SrRh2SnBi [P4/nmm]
functional: r²SCAN
reflectance (450 nm): 46 %
reflectance (550 nm): 51 %
reflectance (633 nm): 52 %
reflectance (650 nm): 52 %

InRhY [P-62m, No. 189]
functional: r²SCAN
reflectance (450 nm): 53 %
reflectance (550 nm): 47 %
reflectance (633 nm): 45 %
reflectance (650 nm): 46 %

Ag2MgBa3 [P4/mmm, No. 123]
functional: r²SCAN
reflectance (450 nm): 54 %
reflectance (550 nm): 40 %
reflectance (633 nm): 32 %
reflectance (650 nm): 30 %

CaAg2Sn [Pmmn]
functional: r²SCAN
reflectance (450 nm): 62 %
reflectance (550 nm): 64 %
reflectance (633 nm): 66 %
reflectance (650 nm): 66 %